crystal & space group & method & remark & result \\
\hline
amorphous La$_{13.5}$Ti$_{11.7}$Zr$_{10.3}$O$_{64.4}$ & - & r2SCAN+rVV10 & a learned potential made the glass & lattice vibrational entropy at 300 K 2.51 k_B per atom; E$_{ZPE}$ 64.2 meV per atom \\
CoGa$_2$LaZn & P4/mmm, #123 & r²SCAN & - & E above hull 127 meV per atom; cohesive energy of the solid 3.58 eV/atom; electronic density of states at the Fermi level N(E$_F$) 0.16 per eV per atom; bare linear specific-heat coefficient γ$_b$ 1.85 mJ/(mol K²); ρ 6.97 g/cm3 \\